Simulation summary

C<sub>8</sub>H<sub>24</sub>N<sub>6</sub>NiO<sub>4</sub> in P-1 | r2SCAN+rVV10 shifted to the HSE06 gap | refractive index at 589 nm (at 42° from c) 1.57 | refractive index at 589 nm (at 34° from a) 1.63 | refractive index at 589 nm (at 36° from b) 1.71
FrMnGaF<sub>6</sub> in Imma | r2SCAN+U shifted to the HSE06 gap | refractive index at 589 nm (along a) 1.51 | refractive index at 589 nm (along b) 1.52 | refractive index at 589 nm (along c) 1.51
CrP<sub>2</sub>O<sub>7</sub> in P-1 | r2SCAN+U shifted to the HSE06 gap | refractive index at 589 nm (at 39° from b) 1.67 | refractive index at 589 nm (at 6° from a) 1.72 | refractive index at 589 nm (at 51° from c) 1.76
La<sub>2</sub>Zn<sub>2</sub>O<sub>5</sub> in Pnma | r2SCAN shifted to the HSE06 gap | refractive index at 589 nm (along a) 2.04 | refractive index at 589 nm (along b) 2.08 | refractive index at 589 nm (along c) 2.06
Cs2KAt3 in P-3m1 | r2SCAN+rVV10 shifted to the HSE06 gap | refractive index at 589 nm (across c) 1.84 | refractive index at 589 nm (along c) 1.85
Ca<sub>2</sub>CoF<sub>6</sub> in P2<sub>1</sub>/c | r2SCAN+U shifted to the HSE06 gap | refractive index at 589 nm (at 7° from c) 1.46 | refractive index at 589 nm (along b) 1.48 | refractive index at 589 nm (nearly perpendicular to the bc plane) 1.48
C<sub>4</sub>H<sub>8</sub>ClNO<sub>2</sub>S in P2<sub>1</sub>/c | r2SCAN+rVV10 shifted to the HSE06 gap | refractive index at 589 nm (along b) 1.69 | refractive index at 589 nm (at 44° from a) 1.71 | refractive index at 589 nm (at 45° from c) 1.94
PmGdO<sub>2</sub>I<sub>2</sub> in P4mm | r2SCAN+rVV10 shifted to the HSE06 gap | refractive index at 589 nm (across c) 2.21 | refractive index at 589 nm (along c) 2.10
Sr<sub>2</sub>CrMoO<sub>6</sub> in P2<sub>1</sub>/c | r2SCAN+U shifted to the HSE06 gap | refractive index at 589 nm (perpendicular to the ab plane) 1.57 | refractive index at 589 nm (along a) 2.08 | refractive index at 589 nm (along b) 2.10
beta-HfNBr in R-3m | r2SCAN+rVV10 shifted to the HSE06 gap | refractive index at 589 nm (across c) 2.42 | refractive index at 589 nm (along c) 2.38
Na<sub>2</sub>InSbCl<sub>6</sub> in R3 | r2SCAN+rVV10 shifted to the HSE06 gap | refractive index at 589 nm (across c) 2.08 | refractive index at 589 nm (along c) 2.07
AuAsS in Pca21 | r2SCAN+rVV10 shifted to the HSE06 gap | refractive index at 589 nm (along a) 3.49 | refractive index at 589 nm (along b) 5.21 | refractive index at 589 nm (along c) 5.62
InGaSeS in P3m1 | r2SCAN+rVV10 shifted to the HSE06 gap | refractive index at 589 nm (across c) 2.83 | refractive index at 589 nm (along c) 2.96
NaAgZn2Br6 in C2/c | r2SCAN+rVV10 shifted to the HSE06 gap | refractive index at 589 nm (at 9° from c) 1.91 | refractive index at 589 nm (along b) 1.93 | refractive index at 589 nm (nearly perpendicular to the bc plane) 1.94
monoclinic MnLi3H7 in Cm, no. 8 | r2SCAN shifted to the HSE06 gap | refractive index at 589 nm (perpendicular to the ab plane) 1.93 | refractive index at 589 nm (along a) 2.02 | refractive index at 589 nm (along b) 2.03
Rb<sub>3</sub>LiPu<sub>2</sub>Se<sub>6</sub> in C2/m | r2SCAN+rVV10 shifted to the HSE06 gap | refractive index at 589 nm (along a) 2.73 | refractive index at 589 nm (along b) 2.74 | refractive index at 589 nm (perpendicular to the ab plane) 2.37